Computed values

K3CdF6 (P2_1/c) | DFT (r2SCAN) | nearest neighbours (Cd–F): 2.12 Å | nearest neighbours (K–F): 2.54 Å
Rh2AuSn2 (P4/mbm) | DFT (r2SCAN) | nearest neighbours (Rh–Sn): 2.65 Å | nearest neighbours (Rh–Au): 2.88 Å
NiPd2Sn4 (C2/m) | DFT (r2SCAN) | nearest neighbours (Ni–Sn): 2.58 Å | nearest neighbours (Pd–Sn): 2.69 Å
Y8P3NSe4 (R-3m) | DFT (r2SCAN) | nearest neighbours (Y–N): 2.58 Å | nearest neighbours (Y–P): 2.74 Å | nearest neighbours (Y–Se): 2.90 Å
Zr2AlN (R-3m) | DFT (r2SCAN) | nearest neighbours (Zr–N): 2.27 Å | nearest neighbours (Zr–Al): 2.99 Å
Hf2S (P6_3/mmc) | DFT (r2SCAN) | nearest neighbours (Hf–S): 2.63 Å
Lu3TlC (Pm-3m) | DFT (r2SCAN) | nearest neighbours (Lu–C): 2.37 Å | nearest neighbours (Lu–Tl): 3.36 Å
LaNiAuGa2 (P4/nmm) | DFT (r2SCAN) | nearest neighbours (Ni–Ga): 2.35 Å | nearest neighbours (Au–Ga): 2.66 Å | nearest neighbours (La–Ga): 3.24 Å
Zr2BC (Cmcm) | DFT (r2SCAN) | nearest neighbours (B–B): 1.89 Å | nearest neighbours (Zr–C): 2.29 Å
C11H9NO2 (P-1) | r2SCAN+rVV10 | nearest neighbours (C–H): 1.08 Å | nearest neighbours (C–O): 1.21 Å | nearest neighbours (C–N): 1.30 Å | nearest neighbours (C–C): 1.35 Å
RbPuO3Cl (P2_1/m) | r2SCAN+U | nearest neighbours (Pu–O): 1.77 Å | nearest neighbours (Rb–O): 2.84 Å | nearest neighbours (Cl–O): 2.94 Å
Cu3Pt3S8 (R-3m) | DFT (r2SCAN) | nearest neighbours (Cu–S): 2.21 Å | nearest neighbours (Pt–S): 2.39 Å
SrMgZnAl2 (Imm2) | DFT (r2SCAN) | nearest neighbours (Zn–Al): 2.56 Å | nearest neighbours (Mg–Zn): 2.70 Å | nearest neighbours (Sr–Zn): 3.39 Å
ordered Cs1.5Rb0.5AgP (Pm) | r2SCAN+rVV10 | nearest neighbours (Ag–P): 2.44 Å | nearest neighbours (Rb–P): 3.57 Å | nearest neighbours (Cs–P): 3.59 Å | nearest neighbours (Cs–Rb): 3.64 Å
V2FePt3 (Cmmm) | DFT (r2SCAN) | nearest neighbours (V–Pt): 2.70 Å | nearest neighbours (Fe–Pt): 2.71 Å
TiTcCoGe (F-43m) | DFT (r2SCAN) | nearest neighbours (Tc–Ge): 2.57 Å | nearest neighbours (Ti–Co): 2.57 Å